With DFT-LDA, we obtain for InGa3N2As2 in P3m1 a unit cell volume of 138.3 Å³, a number of formula units Z of 1 and a volume per atom of 17.29 Å³.
With DFT (PBEsol), we obtain for Cs4Au4I3Br9 in Amm2 a volume of the unit cell of 1392 Å³ and a number of atoms in the cell of 40.
With DFT-LDA, we obtain for KNbO2 in P63/mmc a cell volume V (8 atoms) of 95.54 Å³ and a volume per atom of 11.94 Å³.
With PET-MAD-S 1.6 (machine-learned potential), we obtain for Pb3Mg2Sn3S8 in Cm (remark: doubtful: it relaxed to a cell whose proportions differ from the given one's by over 8%) a cell volume of 769.9 Å³ and a number of atoms in the cell of 32.
Calculations on ilmenite-type manganese metastannate with rigid-ion Morse (force field) yield a unit cell volume (hexagonal axes, 30 atoms) of 364.8 Å³.
With PET-OMat-S (machine-learned potential), we obtain for Mg2Zn4S5Se in P3m1 a unit-cell volume (12 atoms) of 260.8 Å³.
With DFT (PBEsol), we obtain for MnTiF6 in R-3 a unit cell volume (hexagonal axes) of 349.0 Å³, a number of atoms in the cell of 24 and a volume per atom of 14.54 Å³.
With DFT (PBEsol), we obtain for W3MoGeSi7 in Pmm2 a cell volume of 162.6 Å³ and a number of atoms in the cell of 12.
With r2SCAN meta-GGA, we obtain for MgHf3N in Cmcm a unit cell volume (Z = 4) of 355.2 Å³ and a volume per atom of 17.76 Å³.
With r2SCAN+rVV10, we obtain for CrHfTiO7 in P-1 a unit cell volume (Z = 2) of 246.2 Å³.
Calculations on In7NAs6 in R3m with PET-OMat-S (machine-learned potential) yield a unit cell volume (hexagonal axes, Z = 3) of 1161 Å³ and a volume per atom of 27.64 Å³.
Calculations on MgCdTe2 in R3m with DFT (PBEsol) yield a volume of the conventional unit cell (hexagonal axes, 12 atoms) of 405.5 Å³.
With PET-MAD-S 1.6 (machine-learned potential), we obtain for Tl3SiF7 in P4/mbm a cell volume V (22 atoms) of 361.2 Å³ and a volume per atom of 16.42 Å³.
With DFT (PBEsol), we obtain for CsIrTe2 in R-3m a volume of the conventional unit cell (hexagonal axes) of 358.4 Å³ and a number of formula units Z of 3.
Calculations on Nb2W2O11 in C2/m with r2SCAN+rVV10 yield a unit cell volume (30 atoms) of 388.8 Å³.
Calculations on Fe3ZnAl4 in P4/mmm with r2SCAN meta-GGA yield a cell volume (8 atoms) of 105.1 Å³ and a volume per atom of 13.14 Å³.
Calculations on TiNbCu in P4/nmm with PET-OMat-S (machine-learned potential) yield a volume of the unit cell of 94.36 Å³ and a number of atoms in the cell of 6.
Calculations on bismuth in C2/m with r2SCAN+rVV10 yield a unit cell volume (4 atoms) of 132.6 Å³.
Calculations on Hf5S in C2/m with r2SCAN meta-GGA yield a volume of the unit cell (12 atoms) of 252.3 Å³.
Calculations on Ga2Al3As5 in Cm with GFN1-xTB (tight binding) yield a unit cell volume of 451.9 Å³, a number of formula units Z of 2 and a volume per atom of 22.59 Å³.
Calculations on V2Mn in I4/mmm with HSE06 hybrid DFT yield a volume of the unit cell of 71.79 Å³ and a number of atoms in the cell of 6.
With DFT (PBEsol), we obtain for TiV2CN2 in P-6m2 a volume of the conventional unit cell of 53.72 Å³ and a number of atoms in the cell of 6.
Calculations on Heusler CeAu2In with PET-OMat-S (machine-learned potential) yield a unit cell volume (Z = 4) of 360.7 Å³ and a volume per atom of 22.55 Å³.
Calculations on Na3Mg2SbO6 in C2/m with r2SCAN+rVV10 yield a unit cell volume (Z = 2) of 260.6 Å³.